{"compound": "CuYMg", "space_group": "P-62m, #189", "method": "DFT (LDA)", "cell volume [Å³]": 180.0, "number of formula units Z": 3}
{"compound": "CuGeAsSe", "space_group": "R3m", "method": "DFT (LDA)", "cell volume V (hexagonal axes) [Å³]": 251.9, "number of atoms in the cell": 12}
{"compound": "PaCeN2Te", "space_group": "I4mm, #107", "method": "DFT-r2SCAN", "cell volume V [Å³]": 206.2, "number of formula units Z": 2}
{"compound": "SrCdNbN3", "space_group": "Cc", "method": "DFT-r2SCAN", "unit cell volume (24 atoms) [Å³]": 408.2, "volume per atom [Å³]": 17.01}